| Crystal | Space group | Method | Result |
|---|---|---|---|
| CaZrSe3 | Pnma | r2SCAN+rVV10 | n(Zr 4d) per atom summed over filled states 2.6; n(Se 4p) per atom summed over filled states 4.9; Se 4p-band center vs. VBM (occupied states) -2.54 eV |
| AcCr4Am3O12 | Pm | r2SCAN+U | n(Am 6d) per atom summed over filled states 1.1; Am 6d-band center vs. VBM (occupied states) -4.66 eV; n(Am 5f) per atom summed over filled states 6.2; Am 5f-band center vs. VBM (occupied states) -0.86 eV; n(O 2p) per atom summed over filled states 4.9; O 2p-band center vs. VBM (occupied states) -4.19 eV |
| KBiBeF6 | P2_1/m | r²SCAN | n(F 2p) per atom summed over filled states 5.7; F 2p-band center vs. VBM (occupied states) -2.50 eV |
| Tl3NpBr6 | P2_1/c | r2SCAN+U | n(Tl 6s) per atom summed over filled states 2.0; Tl 6s-band center vs. VBM (occupied states) -4.31 eV; n(Tl 6p) per atom summed over filled states 0.7; n(Np 6d) per atom summed over filled states 1.7; n(Np 5f) per atom summed over filled states 4.2; Np 5f-band center vs. VBM (occupied states) -0.39 eV |
| Y4NiAl3 | P4/mmm | r²SCAN | n(Y 4d) per atom summed over filled states 2.2; normalized first moment of the occupied Y 4d projected density of states about EF -2.07 eV; n(Ni 3d) per atom summed over filled states 8.9; normalized first moment of the occupied Ni 3d projected density of states about EF -1.83 eV; n(Al 3p) per atom summed over filled states 2.2; normalized first moment of the occupied Al 3p projected density of states about EF -2.17 eV |
| Hf2Ni2InSb | I-42d | r²SCAN | n(Hf 5d) per atom summed over filled states 3.1; Hf 5d-band center vs. VBM (occupied states) -2.19 eV; n(Ni 3d) per atom summed over filled states 8.8; Ni 3d-band center vs. VBM (occupied states) -2.17 eV; n(In 5s) per atom summed over filled states 1.2; In 5s-band center vs. VBM (occupied states) -6.03 eV |
| Si(CN2)2 | Pn-3m | r²SCAN | n(Si 3p) per atom summed over filled states 1.3; Si 3p-band center vs. VBM (occupied states) -7.65 eV; n(C 2p) per atom summed over filled states 1.9; C 2p-band center vs. VBM (occupied states) -4.79 eV; n(N 2p) per atom summed over filled states 4.2; N 2p-band center vs. VBM (occupied states) -4.00 eV |
| La6AuIn | I4/mmm | r²SCAN | n(In 5s) per atom summed over filled states 1.1; normalized first moment of the occupied In 5s projected density of states about EF -5.57 eV; n(In 5p) per atom summed over filled states 2.0; normalized first moment of the occupied In 5p projected density of states about EF -1.49 eV |
| AgZn2WO6 | P2_1/c | r²SCAN | n(O 2p) per atom summed over filled states 5.0; O 2p-band center vs. VBM (occupied states) -3.24 eV |
| PdIn | Cmcm | r²SCAN | n(Pd 4d) per atom summed over filled states 9.4; normalized first moment of the occupied Pd 4d projected density of states about EF -3.36 eV; n(In 5s) per atom summed over filled states 1.0; normalized first moment of the occupied In 5s projected density of states about EF -6.51 eV; n(In 5p) per atom summed over filled states 2.0; normalized first moment of the occupied In 5p projected density of states about EF -3.79 eV |
| Hf7Co3 | P6_3mc | r²SCAN | n(Hf 5d) per atom summed over filled states 3.1; normalized first moment of the occupied Hf 5d projected density of states about EF -1.88 eV; n(Co 3d) per atom summed over filled states 7.9; normalized first moment of the occupied Co 3d projected density of states about EF -1.98 eV |
| NiPt3Ge4 | Pm | r²SCAN | n(Ge 4p) per atom summed over filled states 2.7; normalized first moment of the occupied Ge 4p projected density of states about EF -4.57 eV |
| C2H12F4N2O2V | P2_1 | r2SCAN+U+rVV10 | n(N 2p) per atom summed over filled states 3.9; N 2p-band center vs. VBM (occupied states) -8.37 eV; n(H 1s) per atom summed over filled states 0.5; H 1s-band center vs. VBM (occupied states) -7.45 eV; n(V 3d) per atom summed over filled states 2.9; V 3d-band center vs. VBM (occupied states) -3.41 eV |
| Y3Co6Ga2 | Im-3m | r²SCAN | n(Ga 4p) per atom summed over filled states 2.6; normalized first moment of the occupied Ga 4p projected density of states about EF -3.06 eV |
| Fe7Rh | Im-3m | r²SCAN | n(Fe 3d) per atom summed over filled states 6.7; normalized first moment of the occupied Fe 3d projected density of states about EF -2.44 eV; n(Rh 4d) per atom summed over filled states 8.4; normalized first moment of the occupied Rh 4d projected density of states about EF -3.22 eV |
| C12H10Br2N2Zn | P-1 | r2SCAN+rVV10 | n(C 2p) per atom summed over filled states 2.8; C 2p-band center vs. VBM (occupied states) -4.77 eV; n(Br 4p) per atom summed over filled states 5.7; Br 4p-band center vs. VBM (occupied states) -0.69 eV |